DFT results

MgAl2SnO6 [R3], +1% biaxial strain in the (0001) plane | PBE0-1/3 | calculated smallest direct gap 6.659 eV
KAlCr2O8 [P-3m1] | r2SCAN | hole mass (in the ab plane) 1.5 m_e